First-principles data

| crystal | space group | system | theory | result |
|---|---|---|---|---|
| K2NiF4-type Ca2O4Si | - | V_Ca center, in the growth that favours it most | r2SCAN with HSE06 band edges | energy of formation for net charge +2 with the electron chemical potential at the VBM 3.34 eV; energy of formation for net charge +1 with the electron chemical potential at the VBM 3.42 eV; energy of formation for net charge -1 with the electron chemical potential at the VBM 4.55 eV; energy of formation for net charge -2 with the electron chemical potential at the VBM 5.92 eV |
| La2O7Pu2 | Fd-3m, cubic | - | r2SCAN meta-GGA | V/N 15.7 Å³/atom |